Calculations on tetragonal K₂ZnGeS₄ (space group I4̄) with DFT-r2SCAN yield a net magnetic moment per f.u. of 0.00 μB.
Calculations on orthorhombic Ca₃Y₂Ge₅ (space group Cmcm) with DFT-r2SCAN yield a net magnetic moment per f.u. of 0.00 μB.
Calculations on tolbachite (CuCl2) (space group C2/m) with rev-vdW-DF2 (remark: other calculations of this phase find no net moment) yield a total spin moment of 0.92 μB/formula unit.
With DFT-PBEsol, we obtain for cubic Gd₃GaC (space group Pm3̄m) (remark: another spin order may be lower) a total magnetic moment of 21.21 μB per formula unit.
Calculations on LaPdGa3 (space group I-4m2) with r2SCAN+rVV10 yield a magnetic moment of 0.00 μB per formula unit.
Calculations on tetragonal Cs₆Fe₂Cl₅F₇ (space group P4/mmm) with r2SCAN+U+rVV10 yield a magnetic moment of 0.00 μB/formula unit.
With DFT-r2SCAN, we obtain for hexagonal Ti₁₀Ge₃As₃ (space group P6̄2m) a magnetic moment of 0.00 μB/formula unit.
Calculations on triclinic AgTaSb₂Te₆ (space group P1) with r2SCAN+rVV10 yield a magnetic moment of 0.00 μB/formula unit.
Calculations on tetragonal Ti₂NbSn (space group P4₂/mmc) with DFT-r2SCAN (remark: the magnetic order is undecided) yield a magnetic moment of 1.78 μB per formula unit.
With DFT-HSE06, we obtain for Ga2SiSe (space group Pna21) a magnetic moment of 0.00 μB per formula unit.
Calculations on Sc2ZrCl4 (space group Cm) with DFT-r2SCAN yield a magnetic moment per formula unit of 0.00 μB.
Calculations on monoclinic La₄Cu₂O (space group C2/m) with r2SCAN+rVV10 (remark: the magnetic order is undecided) yield a net magnetic moment per f.u. of 0.37 μB.